Crystal  Space group  Method  Remark  Magnetic moment per formula unit [μB]
ZrI2Cl  #25  r2SCAN+rVV10  -  0.00
niobium oxynitride (NbON)  #109  optB86b-vdW  -  0.00
Sc2CaSrO5  #63  GGA-PBE  -  0.00
silver niobate (AgNbO3)  #62  r²SCAN  -  0.00
Mn4NbTi5  #123  r²SCAN  the magnetic order is undecided  0.00
Y2AsSe  #123  r2SCAN+rVV10  -  0.00
NiRh2Sb  #139  r²SCAN  other calculations of this phase find no net moment  1.07
La9C48O8  #164  r2SCAN+rVV10  -  4.14
LiKSe  #62  HSE  -  0.00
In5CuDy  #123  DFT-LDA  4f moments left out  0.00
Ag7Li  #123  r²SCAN  -  0.00
Ga4V2Mg  #139  r²SCAN  -  0.00